Formula	Symmetry	Method	Remark	Result
InGaAlP3	No. 156	PBEsol	-	cell volume V (6 atoms) 131.5 Å³
LaYO3	P3m1	r2SCAN	-	cell volume V 74.94 Å³; number of atoms in the cell 5
MgCo3V4O12	No. 204	PBEsol	doubtful	cell volume V 371.0 Å³; number of atoms in the cell 40
ZnIn2GeAs4	No. 121	PET-MAD-S 1.6 (machine-learned potential)	-	cell volume V 406.6 Å³; number of formula units Z 2